MgPtRhSc (P42/mmc) | r²SCAN | volume of the unit cell (Z = 2): 128.4 Å³
OSSb2Se (C2/m) | r²SCAN+rVV10 | unit-cell volume: 457.0 Å³ | number of formula units Z: 4
CoMnTiV (P4mm) | GGA-PBEsol | cell volume V: 48.05 Å³ | number of atoms in the cell: 4
Cu3LaSe3 (Pnma) | HSE06+D3 | conventional cell volume (28 atoms): 527.0 Å³
FeO(OH)·H2O (P21/c) | r²SCAN+U+rVV10 | cell volume V: 200.8 Å³ | number of formula units Z: 4
ReTa2W2 (I4/mmm) | GGA-PBEsol | cell volume: 161.4 Å³ | number of formula units Z: 2
GaKO2 (Pna21) | HSE | cell volume (Z = 4): 248.6 Å³ | volume per atom: 15.54 Å³
Na3LiS4 (C222) | r²SCAN | conventional cell volume (16 atoms): 424.0 Å³
PtSi2Zr2 (Immm) | GGA-PBEsol | unit cell volume (10 atoms): 166.3 Å³ | volume per atom: 16.63 Å³
Al2GaSb3 (I-4m2) | PET-OMat-S (machine-learned potential) | cell volume: 362.0 Å³ | number of formula units Z: 2 | volume per atom: 30.17 Å³
AuMo2 (I4/mmm) | r²SCAN | volume of the conventional unit cell: 96.75 Å³ | number of atoms in the cell: 6 | volume per atom: 16.13 Å³
L12 FePd3 (Pm-3m) | r²SCAN | unit-cell volume: 57.60 Å³ | number of formula units Z: 1
AgCuBr4 (C2/c) | r²SCAN+rVV10 | volume of the unit cell: 646.1 Å³ | number of formula units Z: 4
Co9Hf2Tb (R-3m) | r²SCAN | cell volume V (hexagonal axes): 487.8 Å³ | number of formula units Z: 3
AlNaO8Si3 (P1) | r²SCAN | cell volume: 183.7 Å³ | number of atoms in the cell: 13
ordered NbAs0.5P0.5 (Imm2) | PET-OMat-S (machine-learned potential) | cell volume (8 atoms): 136.1 Å³ | volume per atom: 17.01 Å³
Ag2AsBa2P (Amm2) | GGA-PBEsol | cell volume V: 310.5 Å³ | number of formula units Z: 2
Bi5Sn2O12 (C2/m) | r²SCAN | cell volume (38 atoms): 571.1 Å³
In6Se (R-3m) | GGA-PBEsol | conventional cell volume (hexagonal axes, Z = 6): 1391 Å³
ordered PbS0.25Se0.75 (R-3m) | HSE | volume of the conventional unit cell (hexagonal axes): 688.2 Å³ | number of atoms in the cell: 24 | volume per atom: 28.67 Å³
B4CoFe3 (C2221) | PET-OMat-S (machine-learned potential) | unit cell volume (32 atoms): 254.1 Å³
K7O2I2Br (I4/mmm) | r²SCAN+rVV10 | unit cell volume (24 atoms): 741.1 Å³
Hf2ZrCN2 (Pm) | GGA-PBEsol | unit cell volume (Z = 2): 141.6 Å³ | volume per atom: 11.80 Å³
2H-WSe2 (P63/mmc) | r²SCAN+D3(BJ) | unit cell volume: 123.2 Å³ | number of formula units Z: 2
ScIn3S6 (R-3) | GGA-PBEsol | unit cell volume (hexagonal axes, Z = 6): 1295 Å³
HfSi6 (Cmcm) | r²SCAN | unit-cell volume: 513.8 Å³ | number of formula units Z: 4
C6HfNb2Ta6 (Immm) | PET-MAD-S 1.6 (machine-learned potential) | conventional cell volume: 394.4 Å³ | number of atoms in the cell: 30 | volume per atom: 13.15 Å³
H7Mg3Tc (P63/mmc) | r²SCAN | unit-cell volume: 209.2 Å³ | number of atoms in the cell: 22 | volume per atom: 9.510 Å³
AlGaAs2 (Cm) | GFN1-xTB (tight binding) | conventional cell volume: 547.5 Å³ | number of formula units Z: 6
BaGaPtSn2 (Fmm2) | OFR2 | unit cell volume: 492.0 Å³ | number of formula units Z: 4 | volume per atom: 24.60 Å³
AlHfNaO6Pb (R3) | MACE-MPA-0+D3(BJ) (machine-learned potential) | unit cell volume (hexagonal axes): 361.5 Å³ | number of atoms in the cell: 30
AuP2ScSe6 (P-31c) | r²SCAN+rVV10 | volume of the conventional unit cell (Z = 2): 482.0 Å³